Sr2CuS3 (space group P-6)
functional: DFT-PBE
cell volume (Z = 1): 188.1 Å³